First-principles data

[r²SCAN] tetragonal Pd2CuAl (P4/mmm): E_above_hull = 18 meV atom⁻¹, cohesive energy Ec = 4.54 eV/atom, Fermi-level density of states = 0.18 per eV per atom, Sommerfeld parameter γ from the bare DOS at EF = 1.72 mJ/(mol K²), density = 9.28 g/cm³
[r²SCAN] tetragonal Y2Ir5AlB2 (P4/mbm): E_above_hull = 12 meV atom⁻¹, cohesive energy Ec = 6.86 eV/atom, Fermi-level density of states = 0.18 per eV per atom, Sommerfeld parameter γ from the bare DOS at EF = 4.3 mJ/(mol K²), density = 13.82 g/cm³, ΔEf with SOC = -0.854 eV/atom
[r2SCAN+rVV10] tetragonal Sr2SnBi2 (P4/mbm): E_above_hull = 86 meV atom⁻¹, cohesive energy Ec = 3.22 eV/atom, Fermi-level density of states = 0.56 per eV per atom, Sommerfeld parameter γ from the bare DOS at EF = 6.55 mJ/(mol K²), density = 6.92 g/cm³, ΔEf with SOC = -0.732 eV/atom
[r²SCAN] orthorhombic NiSbAs (Pmn2_1): E_above_hull = 16 meV atom⁻¹, cohesive energy Ec = 3.58 eV/atom, Fermi-level density of states = 0.42 per eV per atom, Sommerfeld parameter γ from the bare DOS at EF = 2.94 mJ/(mol K²), density = 7.58 g/cm³, ΔEf with SOC = -0.218 eV/atom
[PBEsol+DMFT] orthorhombic RuCo4Si5 (Cmmm): linear specific heat coefficient γ = 35.65 mJ/(mol K²)
[r²SCAN] CuAs2O6 (P42/mnm): E_above_hull = 96 meV atom⁻¹, cohesive energy Ec = 4.03 eV/atom, Fermi-level density of states = 0.10 per eV per atom, Sommerfeld parameter γ from the bare DOS at EF = 2.25 mJ/(mol K²), density = 5.95 g/cm³
[harmonic phonons in HSE06 (as a correction to r2SCAN's)] Ca2CdZnS4 (I-42m): lattice vibrational entropy at 298 K from HSE06 harmonic phonons = 262.4 J/(mol K), HSE06 harmonic constant-volume heat capacity CV at 298 K = 184.0 J/(mol K), high-to-low edge ratio of the lowest-lying vibrational band gap with the HSE06 hybrid functional (1 for a gapless spectrum) = 1.08, ω_max(Γ) (HSE06, no LO-TO splitting) = 292 1/cm, minimum phonon frequency ω_min from the HSE06 hybrid functional (negative if imaginary, otherwise 0) = 0 1/cm, lowest ω_opt(Γ) from HSE06 (< 0 if imaginary) = 76 1/cm
[r²SCAN] Y2Ga3 (Fdd2): E_above_hull = 66 meV atom⁻¹, cohesive energy Ec = 4.05 eV/atom, Fermi-level density of states = 0.62 per eV per atom, Sommerfeld parameter γ from the bare DOS at EF = 7.30 mJ/(mol K²), density = 6.01 g/cm³